{"compound": "C6H10N4O", "space_group": "P-1", "method": "r²SCAN+D3(BJ)", "theoretical band gap [eV]": 4.25}
{"compound": "hexagonal RhCu7 intermetallic", "space_group": "P-6m2, hexagonal", "method": "GFN1-xTB (tight binding)", "volume [Å³/atom]": 15.1}
{"compound": "chalcopyrite-ordered GaSb0.5As0.5", "system": "Sb-on-Ga antisite defect (Sb_{Ga}), in the growth that favours it most", "method": "r²SCAN+rVV10 with HSE06 band edges", "formation energy with Fermi level in mid gap [eV]": 1.82}
{"compound": "tetragonal Ti6Al2N (titanium aluminum nitride)", "space_group": "I4/mmm, tetragonal", "method": "r²SCAN", "resistivity times mean free path along worst axis [×10⁻¹⁶ Ω m²]": 27.5, "spin polarisation of current [%]": -41}
{"compound": "orthorhombic La3NiRh2In2Sn", "space_group": "Amm2, orthorhombic", "method": "r²SCAN", "remark": "metallic, and in good metals electrons carry most of the heat", "bulk over shear modulus": 2.85, "longitudinal sound speed [km/s]": 3.96, "transverse sound speed [km/s]": 1.94, "mean sound speed [km/s]": 2.17, "Debye temperature [K]": 228, "minimum lattice thermal conductivity [W/(m K)]": 0.54}
{"compound": "amorphous Sb25Sn15Ag10Se50", "method": "r²SCAN with HSE06's shift", "remark": "a learned potential made the glass", "refractive index at 1550 nm": 3.936}
{"compound": "rhombohedral Sr3Pd8Ag intermetallic", "space_group": "R3m, rhombohedral", "method": "r²SCAN", "states at the Fermi level [per eV per atom]": 0.53}
{"compound": "rhombohedral RbNa2AcBr6 (rubidium sodium actinium bromide)", "space_group": "R3, rhombohedral", "method": "r²SCAN+rVV10", "hole mass (in the ab plane) [m_e]": 6.7, "hole mass (along c) [m_e]": 19}
{"compound": "hexagonal Y3Rh2PtZn3 intermetallic", "space_group": "P-62m, hexagonal", "method": "r²SCAN", "electrons per atom (filled shells, Zn 3d)": 10, "band centre from the Fermi level (filled shells, Zn 3d) [eV]": -7.29}
{"compound": "orthorhombic Zr6C2O", "space_group": "Pnnm, orthorhombic", "method": "r²SCAN", "nearest neighbours (Zr–O) [Å]": 2.26, "nearest neighbours (Zr–C) [Å]": 2.28}
{"compound": "orthorhombic InGa2Cl7 (indium gallium chloride)", "space_group": "Pna21, orthorhombic", "method": "HSE06", "theoretical least direct gap [eV]": 4.61, "theoretical band gap with spin-orbit coupling [eV]": 4.58}
{"compound": "amorphous Sb51Te49", "method": "r²SCAN with HSE06's shift", "remark": "a learned potential made the glass; this method failed a lab check: Tauc gap, between like materials", "theoretical Tauc gap [eV]": 0.545}
{"compound": "cubic Co2FeAl intermetallic", "space_group": "Fm-3m, cubic", "system": "Co-site Pt (Pt_{Co}), 1 in 16", "method": "PBEsol+DMFT", "largest lasting moment of a d shell in the paramagnet [μB]": 2.590, "largest instantaneous moment of a d shell [μB]": 2.793}
{"compound": "cubic BaZrO3(100)/cubic Si(100) stack", "method": "r²SCAN+rVV10", "shortest distance across [Å]": 1.70, "interface dipole [eV]": -1.87}
{"compound": "tetragonal Cs2OsBr2Cl4", "space_group": "I4/mmm, tetragonal", "method": "r²SCAN+rVV10", "net magnetic moment [μB/atom]": 0.00}
{"compound": "monoclinic MoReS3Se", "space_group": "P2/m, monoclinic", "system": "sheet, 2 layers", "method": "rVV10", "cleavage energy [J/m2]": 0.53}